- FeBr3 in R-3, rhombohedral, at 300 K: r2SCAN+U+rVV10 lattice thermal conductivity κL 2.3 W/m·K, isotopically pure lattice thermal conductivity 2.3 W/m·K, lattice thermal conductivity κL for 100 nm grains 1.8 W/m·K, phonon thermal diffusivity Dph 1.6 mm²/s, ρc_v 1.45 MJ/(m³ K), heat-capacity-weighted mean anharmonic linewidth relative to frequency (%) 2.3
- Ti3Ni4Sb4 in I-42m, at 600 K: DFT-r2SCAN lattice contribution to the thermal conductivity parallel to a 5.5 W/m·K, lattice thermal conductivity κl in the b direction 5.5 W/m·K, lattice thermal conductivity along the c axis 5.3 W/m·K
- Tl3AsO4 in P63, hexagonal, at 300 K: DFT-r2SCAN lattice thermal conductivity κL 0.66 W/m·K, isotopically pure lattice thermal conductivity 0.67 W/m·K, lattice thermal conductivity κL for 100 nm grains 0.57 W/m·K, phonon thermal diffusivity Dph 0.41 mm²/s, ρc_v 1.61 MJ/(m³ K), heat-capacity-weighted mean anharmonic linewidth relative to frequency (%) 5.1
- CuCd2InS4 in I-42m, tetragonal, at 300 K: DFT-r2SCAN lattice contribution to the thermal conductivity parallel to a 7.9 W/m·K, lattice thermal conductivity κl in the b direction 7.9 W/m·K, lattice thermal conductivity along the c axis 7.9 W/m·K
- TmBi2O4Cl in P4/mmm, at 600 K: DFT-r2SCAN lattice thermal conductivity κL 3.1 W/m·K, isotopically pure lattice thermal conductivity 3.1 W/m·K, lattice thermal conductivity κL for 100 nm grains 2.7 W/m·K, phonon thermal diffusivity Dph 1.3 mm²/s, ρc_v 2.41 MJ/(m³ K), heat-capacity-weighted mean anharmonic linewidth relative to frequency (%) 6.6
- SrMg3(P2O7)2 in P21/c, monoclinic, at 300 K: DFT-r2SCAN lattice thermal conductivity κL 3.5 W/m·K, isotopically pure lattice thermal conductivity 3.5 W/m·K, lattice thermal conductivity κL for 100 nm grains 2.6 W/m·K, phonon thermal diffusivity Dph 1.5 mm²/s, ρc_v 2.33 MJ/(m³ K), heat-capacity-weighted mean anharmonic linewidth relative to frequency (%) 1.6
- GaAl3O6 in R-3, at 600 K: DFT-r2SCAN lattice contribution to the thermal conductivity parallel to a 8.0 W/m·K, lattice thermal conductivity κl in the b direction 8.0 W/m·K, lattice thermal conductivity along the c axis 8.7 W/m·K
- ordered Ga0.5Al0.5Sb in R3m, rhombohedral, at 600 K: r2SCAN+rVV10 lattice contribution to the thermal conductivity parallel to a 17 W/m·K, lattice thermal conductivity κl in the b direction 17 W/m·K, lattice thermal conductivity along the c axis 16 W/m·K
- ordered In0.75Al0.25As in P-43m, cubic, at 300 K: r2SCAN+rVV10 lattice thermal conductivity κL 17 W/m·K, isotopically pure lattice thermal conductivity 17 W/m·K, lattice thermal conductivity κL for 100 nm grains 6.4 W/m·K, phonon thermal diffusivity Dph 12 mm²/s, ρc_v 1.45 MJ/(m³ K), heat-capacity-weighted mean anharmonic linewidth relative to frequency (%) 0.63
- SrAg(SO4)2 in P-1, triclinic, at 300 K: DFT-r2SCAN lattice contribution to the thermal conductivity parallel to a 1.9 W/m·K, lattice thermal conductivity κl in the b direction 1.4 W/m·K, lattice thermal conductivity along the c axis 1.3 W/m·K
- spinel Cu2GeO4 in I41/amd, tetragonal, at 300 K: DFT-r2SCAN lattice contribution to the thermal conductivity parallel to a 27 W/m·K, lattice thermal conductivity κl in the b direction 27 W/m·K, lattice thermal conductivity along the c axis 6.0 W/m·K
- TiAl2 in Cmmm, orthorhombic, at 600 K: DFT-r2SCAN (remark: metallic, and in good metals electrons carry most of the heat; by r2SCAN, their part is 45 W/(m K) at 300 K; the lattice part leaves out scattering by electrons, so may be too high) lattice contribution to the thermal conductivity parallel to a 13 W/m·K, lattice thermal conductivity κl in the b direction 11 W/m·K, lattice thermal conductivity along the c axis 13 W/m·K
- Ba3Zr2VO9 in C2/m, monoclinic, at 600 K: r2SCAN+U lattice thermal conductivity κL 2.8 W/m·K, isotopically pure lattice thermal conductivity 2.8 W/m·K, lattice thermal conductivity κL for 100 nm grains 2.5 W/m·K, phonon thermal diffusivity Dph 1.0 mm²/s, ρc_v 2.81 MJ/(m³ K), heat-capacity-weighted mean anharmonic linewidth relative to frequency (%) 6.0
- 2H-WS2 in P63/mmc, hexagonal, at 300 K: r2SCAN+rVV10 lattice thermal conductivity κL 130 W/m·K, isotopically pure lattice thermal conductivity 170 W/m·K, lattice thermal conductivity κL for 100 nm grains 31 W/m·K, phonon thermal diffusivity Dph 69 mm²/s, ρc_v 1.91 MJ/(m³ K), heat-capacity-weighted mean anharmonic linewidth relative to frequency (%) 0.15; vs experiment: thermal conductivity 53 W/(m K) (bilayer)
- AlVSbO6 in P42nm, tetragonal, at 300 K: r2SCAN+U lattice thermal conductivity κL 21 W/m·K, isotopically pure lattice thermal conductivity 21 W/m·K, lattice thermal conductivity κL for 100 nm grains 11 W/m·K, phonon thermal diffusivity Dph 7.3 mm²/s, ρc_v 2.85 MJ/(m³ K), heat-capacity-weighted mean anharmonic linewidth relative to frequency (%) 0.95
- Cd3BeS4 in I-42m, tetragonal, at 300 K: DFT-r2SCAN lattice thermal conductivity κL 6.4 W/m·K, isotopically pure lattice thermal conductivity 6.6 W/m·K, lattice thermal conductivity κL for 100 nm grains 2.9 W/m·K, phonon thermal diffusivity Dph 3.8 mm²/s, ρc_v 1.67 MJ/(m³ K), heat-capacity-weighted mean anharmonic linewidth relative to frequency (%) 1.3
- Li2TeO4 in P4122, at 300 K: DFT-r2SCAN lattice thermal conductivity κL 4.1 W/m·K, isotopically pure lattice thermal conductivity 4.2 W/m·K, lattice thermal conductivity κL for 100 nm grains 2.8 W/m·K, phonon thermal diffusivity Dph 1.5 mm²/s, ρc_v 2.77 MJ/(m³ K), heat-capacity-weighted mean anharmonic linewidth relative to frequency (%) 2.8
- Mg3Nb2O8 in Cmce, orthorhombic, at 600 K: DFT-r2SCAN lattice thermal conductivity κL 4.5 W/m·K, isotopically pure lattice thermal conductivity 4.5 W/m·K, lattice thermal conductivity κL for 100 nm grains 3.5 W/m·K, phonon thermal diffusivity Dph 1.4 mm²/s, ρc_v 3.16 MJ/(m³ K), heat-capacity-weighted mean anharmonic linewidth relative to frequency (%) 4.0
- ordered ZnSnSb0.5P1.5 in C2, monoclinic, at 600 K: r2SCAN+rVV10 lattice contribution to the thermal conductivity parallel to a 7.8 W/m·K, lattice thermal conductivity κl in the b direction 7.6 W/m·K, lattice thermal conductivity along the c axis 8.7 W/m·K
- ScAlO3 in P21/m, monoclinic, at 600 K: DFT-r2SCAN lattice contribution to the thermal conductivity parallel to a 11 W/m·K, lattice thermal conductivity κl in the b direction 16 W/m·K, lattice thermal conductivity along the c axis 12 W/m·K
- RhSF in P3m1, trigonal, at 600 K: r2SCAN+rVV10 lattice contribution to the thermal conductivity parallel to a 24 W/m·K, lattice thermal conductivity κl in the b direction 24 W/m·K, lattice thermal conductivity along the c axis 1.6 W/m·K
- BaNi2V2O8 in R-3, rhombohedral, at 600 K: r2SCAN+U lattice thermal conductivity κL 2.0 W/m·K, isotopically pure lattice thermal conductivity 2.0 W/m·K, lattice thermal conductivity κL for 100 nm grains 1.8 W/m·K, phonon thermal diffusivity Dph 0.67 mm²/s, ρc_v 2.99 MJ/(m³ K), heat-capacity-weighted mean anharmonic linewidth relative to frequency (%) 5.3
- Mg2AsN3 in Cmc21, at 600 K: DFT-r2SCAN lattice thermal conductivity κL 19 W/m·K, isotopically pure lattice thermal conductivity 19 W/m·K, lattice thermal conductivity κL for 100 nm grains 12 W/m·K, phonon thermal diffusivity Dph 6.1 mm²/s, ρc_v 3.10 MJ/(m³ K), heat-capacity-weighted mean anharmonic linewidth relative to frequency (%) 1.5
- TaIrSi in F-43m, cubic, at 300 K: DFT-r2SCAN lattice thermal conductivity κL 50 W/m·K, isotopically pure lattice thermal conductivity 50 W/m·K, lattice thermal conductivity κL for 100 nm grains 19 W/m·K, phonon thermal diffusivity Dph 23 mm²/s, ρc_v 2.18 MJ/(m³ K), heat-capacity-weighted mean anharmonic linewidth relative to frequency (%) 0.27
- Ba3MgUS6 in R-3c, at 600 K: r2SCAN+rVV10 lattice contribution to the thermal conductivity parallel to a 1.0 W/m·K, lattice thermal conductivity κl in the b direction 1.0 W/m·K, lattice thermal conductivity along the c axis 1.3 W/m·K
- Ba5Au2O8 in I4/mmm, tetragonal, at 600 K: DFT-r2SCAN lattice thermal conductivity κL 1.3 W/m·K, isotopically pure lattice thermal conductivity 1.3 W/m·K, lattice thermal conductivity κL for 100 nm grains 1.2 W/m·K, phonon thermal diffusivity Dph 0.59 mm²/s, ρc_v 2.27 MJ/(m³ K), heat-capacity-weighted mean anharmonic linewidth relative to frequency (%) 7.4
- half-Heusler DyPdBi, at 300 K: DFT-r2SCAN lattice thermal conductivity κL 7.1 W/m·K, isotopically pure lattice thermal conductivity 7.2 W/m·K, lattice thermal conductivity κL for 100 nm grains 4.5 W/m·K, phonon thermal diffusivity Dph 4.3 mm²/s, ρc_v 1.64 MJ/(m³ K), heat-capacity-weighted mean anharmonic linewidth relative to frequency (%) 0.78
- spinel MgCo2O4, at 600 K: r2SCAN+U lattice thermal conductivity κL 27 W/m·K, isotopically pure lattice thermal conductivity 28 W/m·K, lattice thermal conductivity κL for 100 nm grains 15 W/m·K, phonon thermal diffusivity Dph 7.0 mm²/s, ρc_v 3.93 MJ/(m³ K), heat-capacity-weighted mean anharmonic linewidth relative to frequency (%) 0.94
- Mg2CdO3 in Cc, monoclinic, at 300 K: DFT-r2SCAN lattice contribution to the thermal conductivity parallel to a 18 W/m·K, lattice thermal conductivity κl in the b direction 14 W/m·K, lattice thermal conductivity along the c axis 18 W/m·K
- Nb3Si in I-4, tetragonal, at 600 K: DFT-r2SCAN (remark: metallic, and in good metals electrons carry most of the heat; the lattice part leaves out scattering by electrons, so may be too high) lattice thermal conductivity κL 3.4 W/m·K, isotopically pure lattice thermal conductivity 3.4 W/m·K, lattice thermal conductivity κL for 100 nm grains 2.4 W/m·K, phonon thermal diffusivity Dph 1.4 mm²/s, ρc_v 2.37 MJ/(m³ K), heat-capacity-weighted mean anharmonic linewidth relative to frequency (%) 1.5
- CuCoPdO4 in Imma, at 300 K: r2SCAN+U lattice contribution to the thermal conductivity parallel to a 18 W/m·K, lattice thermal conductivity κl in the b direction 20 W/m·K, lattice thermal conductivity along the c axis 20 W/m·K
- BaEr2NiO5 in Immm, orthorhombic, at 300 K: r2SCAN+U lattice contribution to the thermal conductivity parallel to a 4.0 W/m·K, lattice thermal conductivity κl in the b direction 3.8 W/m·K, lattice thermal conductivity along the c axis 2.9 W/m·K